Simulation summary

crystal & space group & method & remark & result \\
\hline
rhombohedral H6MgSn & R-3 & r²SCAN & doubtful: two programs disagree under PBEsol & ν (Hill average) 0.089 \\
cubic InNb6V & Pm-3 & PBEsol & - & ν (Hill average) 0.322; polycrystalline P-wave velocity 5.650 km s⁻¹; vt (polycrystal) 2.894 km s⁻¹; Debye temperature from elastic wave velocities 372.1 K \\
cubic F6ScW & Fm-3m & r²SCAN & - & ν (Hill average) 0.376 \\
cubic Mg2OSc6 & Fm-3m & PBEsol & - & ν (Hill average) 0.231; polycrystalline P-wave velocity 6.363 km s⁻¹; vt (polycrystal) 3.762 km s⁻¹; Debye temperature from elastic wave velocities 455.1 K \\